Sr6S5Se in C2/m was studied in GGA-PBEsol, where its lowest zone-centre optic mode frequency (negative when imaginary) equals 97.01 cm⁻¹, its average ε∞ equals 4.942 and its n∞ (orientational average) equals 2.223.